Simulation summary

According to r²SCAN, against HSE06's band edges, interstitial H in MgTa2N3 in P63/mcm has a formation energy of interstitial H⁺ at the valence-band top of 1.77 eV.